DFT (r2SCAN) run on Tl3HSe2O8 in C2/m finished: electric field gradient Vzz at H = -0.36 ×10²¹ V/m², ηQ(H) = 0.51, H quadrupolar coupling magnitude = 0.025 MHz, max. NQR freq. (H) = 0.022 MHz, electric field gradient Vzz at Se = 6.02 ×10²¹ V/m², ηQ(Se) = 0.17
DFT (r2SCAN) run on CrPd9Cu2 in P4/mmm finished: electric field gradient Vzz at Cr = 0.97 ×10²¹ V/m², ηQ(Cr) = 0.00, Cr quadrupolar coupling magnitude = 3.51 MHz, max. NQR freq. (Cr) = 1.75 MHz, electric field gradient Vzz at Cu = 0.12 ×10²¹ V/m², ηQ(Cu) = 0.00
DFT (r2SCAN) run on tetragonal AuPd9Ti2 in P4/mmm finished: electric field gradient Vzz at Ti = -0.10 ×10²¹ V/m², ηQ(Ti) = 0.00, Ti quadrupolar coupling magnitude = 0.569 MHz, max. NQR freq. (Ti) = 0.122 MHz
r²SCAN+rVV10 run on hexagonal AlMnLa3Se7 in P63 finished: electric field gradient Vzz at La = 8.64 ×10²¹ V/m², ηQ(La) = 0.93, La quadrupolar coupling magnitude = 43.0 MHz, max. NQR freq. (La) = 8.35 MHz, electric field gradient Vzz at Mn = -0.38 ×10²¹ V/m², ηQ(Mn) = 0.00
DFT (r2SCAN) run on orthorhombic Ga6Cu6Mg in Immm finished: electric field gradient Vzz at Mg = 0.26 ×10²¹ V/m², ηQ(Mg) = 0.75, Mg quadrupolar coupling magnitude = 1.24 MHz, max. NQR freq. (Mg) = 0.343 MHz
r²SCAN+rVV10 run on monoclinic TcAg2NaCl8 in P2/m finished: electric field gradient Vzz at Tc = 4.39 ×10²¹ V/m², ηQ(Tc) = 0.30, Tc quadrupolar coupling magnitude = 13.7 MHz, max. NQR freq. (Tc) = 2.27 MHz
r²SCAN+rVV10 run on orthorhombic Bi3In3Ca2 in Pmmm finished: electric field gradient Vzz at Ca = 0.78 ×10²¹ V/m², ηQ(Ca) = 0.27, Ca quadrupolar coupling magnitude = 0.767 MHz, max. NQR freq. (Ca) = 0.163 MHz
DFT (r2SCAN) run on cubic Al16Ir7Mg6 in Fm-3m finished: electric field gradient Vzz at Mg = 1.70 ×10²¹ V/m², ηQ(Mg) = 0.00, Mg quadrupolar coupling magnitude = 8.17 MHz, max. NQR freq. (Mg) = 2.45 MHz